Calculated properties

With r2SCAN meta-GGA, we obtain for zircon-type LuO4P in I41/amd an ε_inf of 3.17, a frequency of the softest optical mode at the Brillouin-zone center of 120 cm⁻¹, a maximum zone-center phonon frequency with LO-TO splitting of 1193 cm⁻¹ and a mean infrared-active phonon frequency of 243 cm⁻¹.
Calculations on tetragonal SSe2TeZn4 in I-4 (+1.5% [100] uniaxial strain) with DFT (PBE) yield a cell parameter along the c axis of 11.47 Å, a theoretical density of 4.971 g cm⁻³, an average distance from each atom to its closest neighbor of 2.452 Å, a shortest Te–neighbor distance in the first coordination shell of 2.629 Å, a d_max from Te to its first coordination shell of 2.630 Å and a mean strain normal to the load axis of -0.531 %.